[r²SCAN] Sc11Ga20MoO48 in P1: unit cell volume = 856.8 Å³, number of atoms in the cell = 80, volume per atom = 10.71 Å³
[PET-MAD-S 1.6 (machine-learned potential)] Ga6AsP4N in P1: unit cell volume = 226.5 Å³, number of formula units Z = 1
[GGA-PBEsol] SbGa2AlN4 in Pm: unit cell volume (Z = 1) = 99.39 Å³, volume per atom = 12.42 Å³
[vdW-DF3-opt1] BaZnO2 in R-3m: unit cell volume (hexagonal axes, 12 atoms) = 260.4 Å³
[optB86b-vdW] PdCl2 in C2/c: volume of the conventional unit cell = 279.1 Å³, number of atoms in the cell = 12
[r2SCAN+SOC] CuS in P3m1: unit cell volume = 276.3 Å³, number of formula units Z = 8
[r²SCAN] corundum-type Ga2O3: unit cell volume (hexagonal axes, Z = 6) = 289.2 Å³
[r²SCAN] Ca3MgPt8 in R-3m: unit cell volume (hexagonal axes, Z = 3) = 667.4 Å³
[AM05] Li2HgGeS3Se in Cm: unit-cell volume (Z = 2) = 355.7 Å³
[r2SCAN+rVV10] Na3(CO3)F in R-3c: conventional cell volume (hexagonal axes, 48 atoms) = 521.3 Å³, volume per atom = 10.86 Å³
[r2SCAN+rVV10] BaZr2N3I in P4/nmm: unit cell volume = 275.2 Å³, number of formula units Z = 2
[GGA-PBEsol] PbSiGe2 in P-4m2: volume of the unit cell = 414.8 Å³, number of atoms in the cell = 16, volume per atom = 25.93 Å³